Computed values

1. tetragonal Fe2B (I4/mcm): r2SCAN magnetic polarization (J = μ_0M) from r2SCAN 1.97 T
2. Ir₂CoSb (I4/mmm, #139): r2SCAN magnetic polarization (J = μ_0M) from r2SCAN 0.43 T, anisotropy field μ0H_A (self-consistent r2SCAN) -23.3 T, theoretical maximum BH product from self-consistent r2SCAN calculations 0 kJ/m³, self-consistent r2SCAN magnetic hardness parameter 0.00
3. Mn₄Co₂Po (Cmcm, #63): r2SCAN magnetic polarization (J = μ_0M) from r2SCAN 0.00 T